Calculated properties

| Formula | Symmetry | System | Theory | Remark | Result |
|---|---|---|---|---|---|
| Zr2NiGa2 | #12 | - | r2SCAN | - | E_hull 51 meV atom⁻¹; atomization energy per atom 5.00 eV per atom; total density of states (TDOS) at EF 0.75 per eV per atom; bare Sommerfeld coefficient 8.90 mJ/(mol K²); calculated density 7.35 g/cm^3 |
| Y2ScZrO | #123 | - | r2SCAN | - | E_hull 143 meV atom⁻¹; atomization energy per atom 5.31 eV per atom; total density of states (TDOS) at EF 0.68 per eV per atom; bare Sommerfeld coefficient 8.00 mJ/(mol K²); calculated density 5.08 g/cm^3 |
| a-Si0.59Al0.41O0.77N0.683 | - | - | r2SCAN+rVV10 | a learned potential made the glass | vibrational entropy at 300 K 1.42 k_B per atom; phonon zero-point energy 103 meV atom⁻¹ |
| Hf2Cr3Ir | P63/mmc | - | r2SCAN | - | E_hull 106 meV atom⁻¹; atomization energy per atom 5.35 eV per atom; total density of states (TDOS) at EF 0.70 per eV per atom; bare Sommerfeld coefficient 9.84 mJ/(mol K²); calculated density 12.35 g/cm^3; formation energy per atom including spin-orbit coupling -0.310 eV per atom |
| CsGaTiO4 | Cm | - | r2SCAN | - | molar heat capacity at constant volume at 50 K 43.4 J/(mol K); molar heat capacity at constant volume at 100 K 76.3 J/(mol K); molar heat capacity at constant volume at 200 K 114.1 J/(mol K); molar heat capacity at constant volume at 298 K 135.1 J/(mol K); molar heat capacity at constant volume at 600 K 161.0 J/(mol K); molar heat capacity at constant volume at 1000 K 169.4 J/(mol K) |
| Pd2TiTe3 | P21/m | - | r2SCAN+rVV10 | - | E_hull 55 meV atom⁻¹; atomization energy per atom 4.11 eV per atom; total density of states (TDOS) at EF 0.69 per eV per atom; bare Sommerfeld coefficient 9.66 mJ/(mol K²); calculated density 7.30 g/cm^3; formation energy per atom including spin-orbit coupling -0.546 eV per atom |
| Hf2TaMoC4 | #139 | - | PBEsol+DMFT | - | electronic specific heat coefficient 6.328 mJ/(mol K²) |
| Mg4PdGa | #97 | - | r2SCAN | - | E_hull 0.0 meV atom⁻¹; atomization energy per atom 2.66 eV per atom; total density of states (TDOS) at EF 0.31 per eV per atom; bare Sommerfeld coefficient 4.32 mJ/(mol K²); calculated density 3.95 g/cm^3 |
| La2CoAg | #11 | ε_[010] = -0.75%, uniaxial | PBEsol+DMFT | - | electronic specific heat coefficient 7.752 mJ/(mol K²) |
| Ni5RuRh4 | C2/m | - | r2SCAN | - | E_hull 57 meV atom⁻¹; atomization energy per atom 5.08 eV per atom; total density of states (TDOS) at EF 1.00 per eV per atom; bare Sommerfeld coefficient 23.6 mJ/(mol K²); calculated density 10.84 g/cm^3 |
| Co3PtCu | #160 | at 2.5 GPa | PBEsol+DMFT | - | electronic specific heat coefficient 94.50 mJ/(mol K²) |
| Cs2Mo3O9(SeO3) | #173 | - | r2SCAN | - | vibrational entropy at 50 K 61 J/(mol K); vibrational entropy at 100 K 149 J/(mol K); vibrational entropy at 200 K 304 J/(mol K); vibrational entropy at 298 K 428 J/(mol K); vibrational entropy at 600 K 695 J/(mol K); vibrational entropy at 1000 K 911 J/(mol K) |
| Co6Be5Si | #65 | - | r2SCAN | - | E_hull 1 meV atom⁻¹; atomization energy per atom 4.64 eV per atom; total density of states (TDOS) at EF 0.49 per eV per atom; bare Sommerfeld coefficient 13.9 mJ/(mol K²); calculated density 6.73 g/cm^3 |
| Ba2ScMoO6 | C2/m | on the lattice of Ca2ScMoO6 | PBEsol+DMFT | - | electronic specific heat coefficient 11.45 mJ/(mol K²) |
| Ca2VRh3 | #166 | - | PBEsol+DMFT | - | electronic specific heat coefficient 13.266 mJ/(mol K²) |
| amorphous 59Ta2O5·41Bi2O3 | - | - | r2SCAN+rVV10 | a learned potential made the glass | vibrational entropy at 300 K 2.85 k_B per atom; phonon zero-point energy 63.5 meV atom⁻¹ |
| MgNiAu2O6 | C2/c | - | r2SCAN+U | - | E_hull 136 meV atom⁻¹; total density of states (TDOS) at EF 0.33 per eV per atom; bare Sommerfeld coefficient 7.8 mJ/(mol K²); calculated density 8.16 g/cm^3; formation energy per atom including spin-orbit coupling -0.878 eV per atom |
| Zr2TiVN4 | P3m1 | - | PBEsol+DMFT | - | electronic specific heat coefficient 14.256 mJ/(mol K²) |
| MnAuAl2 | P4/mmm | - | r2SCAN | - | E_hull 68 meV atom⁻¹; atomization energy per atom 3.81 eV per atom; total density of states (TDOS) at EF 0.34 per eV per atom; bare Sommerfeld coefficient 3.24 mJ/(mol K²); calculated density 8.50 g/cm^3; formation energy per atom including spin-orbit coupling -0.371 eV per atom |
| BaIr2O6 | P-31m | - | r2SCAN | - | molar heat capacity at constant volume at 50 K 40.5 J/(mol K); molar heat capacity at constant volume at 100 K 79.2 J/(mol K); molar heat capacity at constant volume at 200 K 137.7 J/(mol K); molar heat capacity at constant volume at 298 K 171.9 J/(mol K); molar heat capacity at constant volume at 600 K 208.8 J/(mol K); molar heat capacity at constant volume at 1000 K 218.7 J/(mol K) |
| VAgGa | P4/nmm | - | r2SCAN | - | E_hull 88 meV atom⁻¹; atomization energy per atom 3.57 eV per atom; total density of states (TDOS) at EF 0.46 per eV per atom; bare Sommerfeld coefficient 3.27 mJ/(mol K²); calculated density 8.26 g/cm^3 |
| Sr8AuGa2 | #8 | - | r2SCAN | - | E_hull 90 meV atom⁻¹; atomization energy per atom 2.39 eV per atom; total density of states (TDOS) at EF 0.62 per eV per atom; bare Sommerfeld coefficient 16.2 mJ/(mol K²); calculated density 3.73 g/cm^3; formation energy per atom including spin-orbit coupling -0.262 eV per atom |
| CrIr4 | - | (110) slab, around 8 Å thick, {210} surface in the parent cubic setting | PBEsol+DMFT | - | electronic specific heat coefficient 22.360 mJ/(mol K²) |
| Ru3CoNi2 | #8 | (010) surface, 5.2 Å thick | PBEsol+DMFT | - | electronic specific heat coefficient 48.840 mJ/(mol K²) |